Computed values

Compound, Symmetry, Case, Method, Remark, Total magnetic moment per atom [μB/atom], experiment
KSr7Ir4Ta4O24, P1, -, r2SCAN meta-GGA, the magnetic order is undecided, 0.02, -
RuSr2RbO5, Immm, -, r2SCAN meta-GGA, -, 0.00, -
scheelite strontium tungsten oxide, -, -, HSE06 hybrid DFT, -, 0.00, -
MnPt5Zn4, P4/mmm, -, r2SCAN meta-GGA, -, 0.00, -
CsFe(SO4)2, P-3, -, r2SCAN+U, -, 0.00, -
Zn4Pd6Rh4CsAs4, Cmmm, -, r2SCAN+rVV10, -, 0.00, -
CoPt2Cu, P4/mmm, -, DFT (PBEsol), -, 0.64, -
NiTeO4, Imma, -, r2SCAN+U+rVV10, -, 0.00, -
Pt3Fe, R-3m, -, DFT (PBEsol), -, 0.90, "Pt3Fe (disordered fcc, Fm-3m): saturation moment per atom = 1 μB (disordered by cold working, low temperature)"
Hf4ZnN3, P6_3/mmc, -, r2SCAN meta-GGA, -, 0.00, -
Hf2MnZn, P4/mmm, -, r2SCAN meta-GGA, -, 0.00, -
AlFeLa2O6, I4/m, "+3% (001) biaxial strain, out-of-plane dimension fixed", HSE06 hybrid DFT, not the ground state; doubtful: two programs disagree under PBEsol, 0.50, -
V3PO7, R3m, spins up-up-down, mTASK, -, 0.18, -
Al2Mg7Ag3Te12, I-42m, -, r2SCAN meta-GGA, -, 0.00, -
MnMgGe, P4/nmm, -, r2SCAN meta-GGA, -, 0.00, -
Sr2CuP2O8, C2/m, -, r2SCAN+U, -, 0.00, -